We ran PBEsol+DMFT on NbIr2Co (space group Cmcm) and found that its electronic heat capacity coefficient γ is 5.556 mJ/(mol K²).

When Ru2GeSi(110) (space group Fm-3m) (film 4.2 angstroms in thickness) is calculated with PBEsol+DMFT, the electronic heat capacity coefficient γ is 9.504 mJ/(mol K²).

We ran PBEsol+DMFT on Ru2Ni3Al3Si2 (space group Amm2) and found that its electronic heat capacity coefficient γ is 6.32 mJ/(mol K²).

When Ti2In2P (space group R-3m) is calculated with PBEsol+DMFT, the electronic heat capacity coefficient γ is 8.390 mJ/(mol K²).

When RhCo3Ag2 (space group Amm2) is calculated with PBEsol+DMFT, the electronic heat capacity coefficient γ is 239.52 mJ/(mol K²).

When La3TiO (space group Pm-3m) is calculated with PBEsol+DMFT, the electronic heat capacity coefficient γ is 14.285 mJ/(mol K²).

We ran PBEsol+DMFT on a (110) film of CoTi2Se4 (thickness: approx. 10 Å) and found that its electronic heat capacity coefficient γ is 37.674 mJ/(mol K²).

We ran PBEsol+DMFT on Cd2Fe3Si (space group R-3m) (+0.8% biaxial strain in the (0001) plane) and found that its electronic heat capacity coefficient γ is 174.78 mJ/(mol K²).